{"formula": "VN (100)/SrIn2O4 (100) junction", "xc": "r²SCAN+rVV10", "smallest cross-interface atomic separation [Å]": 1.78, "interface dipole potential [eV]": -0.39}